Computed values

RPBE run on V2NbC3 (#164) finished: unit cell volume (6 atoms) = 59.54 Å³
r²SCAN run on NbSi7C8 (#8) finished: unit cell volume (Z = 2) = 346.7 Å³
GGA-PBE run on Pt (#225) finished: unit cell volume = 62.46 Å³, number of atoms in the cell = 4, volume per atom = 15.62 Å³
GGA-PBEsol run on AuCuIn2 (#187) finished: unit cell volume (Z = 1) = 75.74 Å³
PET-MAD-S 1.6+D3(BJ) (machine-learned potential) run on CrS2 (#160) finished: unit cell volume (hexagonal axes, 9 atoms) = 148.8 Å³, volume per atom = 16.53 Å³
optB88-vdW run on In3BN3P (#156) finished: unit cell volume (8 atoms) = 122.9 Å³, volume per atom = 15.37 Å³
GGA-PBEsol run on Sn4PbSe5S (#12) finished: unit cell volume (Z = 2) = 584.8 Å³
GGA-PBE run on SrTaAsO6 (#149) finished: unit cell volume (9 atoms) = 125.6 Å³, volume per atom = 13.96 Å³